First-principles data

Q: What does r2SCAN give for VS (P6$_3$/mmc, hexagonal)?
A: The cell volume (4 atoms) is 62.76 Å³.

Task: estimate the PBEsol result for Cs$_2$CoO$_2$ (I4/mmm, tetragonal).
Answer: conventional cell volume 255.0 Å³, number of formula units Z 2 and volume per atom 25.50 Å³

Q: What does PBEsol give for Au$_3$TaTe$_4$ (P-43m, cubic)?
A: The cell volume V is 238.6 Å³, the number of atoms in the cell is 8 and the volume per atom is 29.83 Å³.

Q: What does PBE give for ZrSi$_3$O$_8$ (C2/m, monoclinic)?
A: The volume of the unit cell (24 atoms) is 220.5 Å³ and the volume per atom is 9.186 Å³.

Task: estimate the r2SCAN result for Ca$_2$Zn$_{15}$Al$_2$ (R-3m, rhombohedral).
Answer: cell volume (hexagonal axes, 57 atoms) 909.7 Å³

Q: What does PBE give for Cs2LaTa2O8 (P4/mmm)?
A: The volume of the unit cell is 236.2 Å³ and the number of formula units Z is 1.

Task: estimate the r2SCAN result for Mn$_{14}$VCo (P4/mmm, tetragonal).
Answer: unit cell volume (16 atoms) 169.6 Å³

Q: What does r2SCAN+rVV10 give for CoSb$_2$O$_3$At$_2$ (P-1, triclinic)?
A: The unit cell volume is 385.3 Å³, the number of formula units Z is 2 and the volume per atom is 24.08 Å³.

Q: What does PET-OMat-S (machine-learned potential) give for LuAl (Pm-3m, cubic)?
A: The unit cell volume (2 atoms) is 43.57 Å³.

Task: estimate the HISS result for Au$_3$SnBiSb (Cmcm, orthorhombic) (remark: doubtful: this method may have relaxed the cell to another structure than the given one).
Answer: cell volume V (Z = 4) 579.0 Å³ and volume per atom 24.12 Å³

Q: What does PET-OMat-S (machine-learned potential) give for Zn$_2$SeTe (Cm, monoclinic)?
A: The cell volume is 212.8 Å³, the number of atoms in the cell is 8 and the volume per atom is 26.60 Å³.

Task: estimate the PBE result for Fe$_2$CoPt (R3m, rhombohedral).
Answer: cell volume (hexagonal axes) 155.2 Å³ and number of atoms in the cell 12